{"formula": "a-Zn–Si–W–O (23.1 at.% Zn, 7.7 at.% Si, 7.7 at.% W and 61.5 at.% O)", "xc": "r2SCAN+rVV10", "remark": "a learned potential made the glass", "Cahill-Pohl minimum thermal conductivity at 300 K [W/(m K)]": 0.81, "Cahill-Pohl minimum thermal conductivity at high temperature [W/(m K)]": 0.87, "longitudinal speed of sound [km/s]": 4.21, "transverse speed of sound [km/s]": 2.22}
{"formula": "amorphous Al38Si28Sr20Hf14 oxynitride with 22% N", "xc": "r2SCAN+rVV10", "remark": "a learned potential made the glass", "Cahill-Pohl minimum thermal conductivity at 300 K [W/(m K)]": 0.99, "Cahill-Pohl minimum thermal conductivity at high temperature [W/(m K)]": 1.1, "longitudinal speed of sound [km/s]": 5.54, "transverse speed of sound [km/s]": 3.00}
{"formula": "amorphous Ge44Si13S30Te13", "xc": "r2SCAN+rVV10", "remark": "a learned potential made the glass; its conductivities tend to be high", "Cahill-Pohl minimum thermal conductivity at 300 K [W/(m K)]": 0.45, "Cahill-Pohl minimum thermal conductivity at high temperature [W/(m K)]": 0.46, "longitudinal speed of sound [km/s]": 3.39, "transverse speed of sound [km/s]": 1.94}
{"formula": "amorphous N38H30B17Si15 at 2.367 g/cm³", "xc": "r2SCAN+rVV10", "remark": "a learned potential made the glass", "Cahill-Pohl minimum thermal conductivity at 300 K [W/(m K)]": 1.7, "Cahill-Pohl minimum thermal conductivity at high temperature [W/(m K)]": 2.6, "longitudinal speed of sound [km/s]": 8.97, "transverse speed of sound [km/s]": 5.01}
{"formula": "a-SiC8.091 (3.115 g/cm3)", "xc": "r2SCAN+rVV10", "remark": "a learned potential made the glass", "Cahill-Pohl minimum thermal conductivity at 300 K [W/(m K)]": 1.9, "Cahill-Pohl minimum thermal conductivity at high temperature [W/(m K)]": 4.6, "longitudinal speed of sound [km/s]": 13.8, "transverse speed of sound [km/s]": 8.58}
{"formula": "amorphous C54Si22N14O10 at 2.592 g/cm³", "xc": "r2SCAN+rVV10", "remark": "a learned potential made the glass", "Cahill-Pohl minimum thermal conductivity at 300 K [W/(m K)]": 1.6, "Cahill-Pohl minimum thermal conductivity at high temperature [W/(m K)]": 2.6, "longitudinal speed of sound [km/s]": 10.2, "transverse speed of sound [km/s]": 5.94}
{"formula": "a-La–Si–Al–O (20.2 at.% La, 9.9 at.% Si, 8 at.% Al and 62 at.% O)", "xc": "r2SCAN+rVV10", "remark": "a learned potential made the glass", "Cahill-Pohl minimum thermal conductivity at 300 K [W/(m K)]": 0.85, "Cahill-Pohl minimum thermal conductivity at high temperature [W/(m K)]": 0.94, "longitudinal speed of sound [km/s]": 4.96, "transverse speed of sound [km/s]": 2.53}
{"formula": "a-Si–Zr–O–N (28.4 at.% Si, 8 at.% Zr, 45.2 at.% O and 18.4 at.% N)", "xc": "r2SCAN+rVV10", "remark": "a learned potential made the glass", "Cahill-Pohl minimum thermal conductivity at 300 K [W/(m K)]": 1.2, "Cahill-Pohl minimum thermal conductivity at high temperature [W/(m K)]": 1.5, "longitudinal speed of sound [km/s]": 6.85, "transverse speed of sound [km/s]": 3.87}
{"formula": "amorphous In62Al38 oxide", "xc": "r2SCAN+rVV10", "remark": "a learned potential made the glass", "Cahill-Pohl minimum thermal conductivity at 300 K [W/(m K)]": 1.0, "Cahill-Pohl minimum thermal conductivity at high temperature [W/(m K)]": 1.1, "longitudinal speed of sound [km/s]": 5.39, "transverse speed of sound [km/s]": 2.80}
{"formula": "amorphous Hf58Nb20Y12La10 oxide", "xc": "r2SCAN+rVV10", "remark": "a learned potential made the glass", "Cahill-Pohl minimum thermal conductivity at 300 K [W/(m K)]": 0.87, "Cahill-Pohl minimum thermal conductivity at high temperature [W/(m K)]": 0.95, "longitudinal speed of sound [km/s]": 4.67, "transverse speed of sound [km/s]": 2.42}
{"formula": "a-GeAsTeSe (atomic ratio Ge:As:Te:Se = 44:8:17:31)", "xc": "r2SCAN+rVV10", "remark": "a learned potential made the glass; its conductivities tend to be high", "Cahill-Pohl minimum thermal conductivity at 300 K [W/(m K)]": 0.34, "Cahill-Pohl minimum thermal conductivity at high temperature [W/(m K)]": 0.35, "longitudinal speed of sound [km/s]": 2.73, "transverse speed of sound [km/s]": 1.52}
{"formula": "a-SbTeS (atomic ratio Sb:Te:S = 7:79:14)", "xc": "r2SCAN+rVV10", "remark": "a learned potential made the glass; its conductivities tend to be high", "Cahill-Pohl minimum thermal conductivity at 300 K [W/(m K)]": 0.23, "Cahill-Pohl minimum thermal conductivity at high temperature [W/(m K)]": 0.24, "longitudinal speed of sound [km/s]": 2.21, "transverse speed of sound [km/s]": 1.15}